formula, space group, system, method, mean relative phonon linewidth at room temperature (HSE06) [%]
TlCuO, I-4m2, temperature: 300, Boltzmann equation in the hybrid HSE06, 20.6